Simulation summary

With r2SCAN meta-GGA, we obtain for orthorhombic Y5ScAu6 (Immm, no. 71) an abs. cross section per particle volume (small sphere in water, 400–700 nm) of 29 μm²/μm³ and an abs. cross section per particle volume (small sphere in water, 700–1350 nm) of 7.1 μm²/μm³.